| Crystal | Symmetry | Functional | Hole mobility perpendicular to the c axis at 300 K [cm2/V·s] | 300 K hole mobility along the crystallographic c axis [cm2/V·s] | Mean mobility of holes parallel to the strained plane at 300 K [cm2/V·s] | Hole drift mobility perpendicular to the plane of strain (T = 300 K) [cm2/V·s] |
|---|---|---|---|---|---|---|
| ScInAl2N4 | P-4m2 | PBEsol on HSE06 bands + spin-orbit coupling | 37.27 | 21.47 | 37.27 | 21.47 |